formula & space group & theory & result & experiment \\
\hline
MAX-phase Ta$_2$GaC & - & DFT-r2SCAN & energy above hull 0.0 meV/atom; cohesive energy 7.17 eV/atom; states at Fermi level 0.38 per eV per atom; unenhanced Sommerfeld coefficient 3.52 mJ/(mol K²); density 13 g/cm³; formation energy with spin-orbit coupling -0.578 eV/atom & density = 13.05 g/cm³ (theoretical density from lattice parameters) \\
Y$_3$Ni$_3$Zn & Cmcm & DFT-r2SCAN & energy above hull 5 meV/atom; cohesive energy 4.38 eV/atom; states at Fermi level 0.59 per eV per atom; unenhanced Sommerfeld coefficient 9.66 mJ/(mol K²); density 6.41 g/cm³ & - \\
Mg$_5$ZrAg$_6$ & Immm & DFT-r2SCAN & energy above hull 59 meV/atom; cohesive energy 2.76 eV/atom; states at Fermi level 0.41 per eV per atom; unenhanced Sommerfeld coefficient 11.5 mJ/(mol K²); density 6.42 g/cm³ & - \\
LaMg3Ag & Pnma & DFT-r2SCAN & energy above hull 47 meV/atom; cohesive energy 2.54 eV/atom; states at Fermi level 0.67 per eV per atom; unenhanced Sommerfeld coefficient 7.85 mJ/(mol K²); density 4.20 g/cm³ & - \\
BaSrAuIn & Amm2 & DFT-r2SCAN & energy above hull 100 meV/atom; cohesive energy 3.01 eV/atom; states at Fermi level 0.75 per eV per atom; unenhanced Sommerfeld coefficient 7.08 mJ/(mol K²); density 6.28 g/cm³; formation energy with spin-orbit coupling -0.608 eV/atom & - \\
BiGaSe & P3m1 & r2SCAN+rVV10 & energy above hull 76 meV/atom; cohesive energy 3.14 eV/atom; states at Fermi level 0.16 per eV per atom; unenhanced Sommerfeld coefficient 1.14 mJ/(mol K²); density 7.09 g/cm³; formation energy with spin-orbit coupling -0.369 eV/atom & - \\
Ca$_6$RhPd$_5$ & Cmmm & DFT-r2SCAN & energy above hull 37 meV/atom; cohesive energy 3.80 eV/atom; states at Fermi level 0.34 per eV per atom; unenhanced Sommerfeld coefficient 9.7 mJ/(mol K²); density 5.73 g/cm³ & - \\
HfNb$_2$Mo$_2$ & Cmcm & DFT-r2SCAN & energy above hull 65 meV/atom; cohesive energy 6.15 eV/atom; states at Fermi level 1.08 per eV per atom; unenhanced Sommerfeld coefficient 12.75 mJ/(mol K²); density 10.49 g/cm³; formation energy with spin-orbit coupling -0.055 eV/atom & - \\
NiPt$_5$Ag$_2$ & I4/mmm & DFT-r2SCAN & energy above hull 57 meV/atom; cohesive energy 4.88 eV/atom; states at Fermi level 0.81 per eV per atom; unenhanced Sommerfeld coefficient 15.36 mJ/(mol K²); density 17.01 g/cm³; formation energy with spin-orbit coupling -0.022 eV/atom & - \\
NiGeTe & P2$_1$/c & DFT-r2SCAN & energy above hull 33 meV/atom; cohesive energy 3.77 eV/atom; states at Fermi level 0.23 per eV per atom; unenhanced Sommerfeld coefficient 1.62 mJ/(mol K²); density 7.52 g/cm³; formation energy with spin-orbit coupling -0.170 eV/atom & - \\
Pt$_6$Cu$_2$Al & P4$_2$/mnm & DFT-r2SCAN & energy above hull 3 meV/atom; cohesive energy 5.47 eV/atom; states at Fermi level 0.50 per eV per atom; unenhanced Sommerfeld coefficient 10.71 mJ/(mol K²); density 17.22 g/cm³; formation energy with spin-orbit coupling -0.395 eV/atom & - \\
Cu$_5$SeS$_2$ & I4/mmm & r2SCAN+rVV10 & energy above hull 139 meV/atom; cohesive energy 3.77 eV/atom; states at Fermi level 0.48 per eV per atom; unenhanced Sommerfeld coefficient 8.96 mJ/(mol K²); density 6.18 g/cm³ & - \\
Sc2Au3Zn5 & Cmc21 & DFT-r2SCAN & energy above hull 41 meV/atom; cohesive energy 3.03 eV/atom; states at Fermi level 0.38 per eV per atom; unenhanced Sommerfeld coefficient 9.0 mJ/(mol K²); density 9.71 g/cm³; formation energy with spin-orbit coupling -0.480 eV/atom & - \\
Sc3TiAl4 & P4/mmm & DFT-r2SCAN & energy above hull 35 meV/atom; cohesive energy 4.33 eV/atom; states at Fermi level 0.34 per eV per atom; unenhanced Sommerfeld coefficient 6.40 mJ/(mol K²); density 3.28 g/cm³ & - \\
In$_3$Te & P4/mmm & r2SCAN+rVV10 & energy above hull 127 meV/atom; cohesive energy 2.70 eV/atom; states at Fermi level 0.30 per eV per atom; unenhanced Sommerfeld coefficient 2.84 mJ/(mol K²); density 7.01 g/cm³; formation energy with spin-orbit coupling -0.090 eV/atom & - \\
LaPtGeSi & Cmcm & DFT-r2SCAN & energy above hull 0.0 meV/atom; cohesive energy 5.65 eV/atom; states at Fermi level 0.32 per eV per atom; unenhanced Sommerfeld coefficient 3.00 mJ/(mol K²); density 8.86 g/cm³; formation energy with spin-orbit coupling -1.105 eV/atom & - \\